Within r²SCAN+rVV10, Pr2Tb3Ga4 (space group P21/c) (remark: 4f moments left out) is found to have a total magnetic moment per atom of 0.0 μB per atom. Within HSE06, FeNiSe4 (space group P21/c) is found to have a total magnetic moment per atom of 0.3 μB per atom. Within r²SCAN+rVV10, NdHf3S6 (space group I41/amd) (remark: 4f moments left out) is found to have a total magnetic moment per atom of 0.0 μB per atom. Within r2SCAN, Co6BP (space group C2) is found to have a total magnetic moment per atom of 1.0 μB per atom.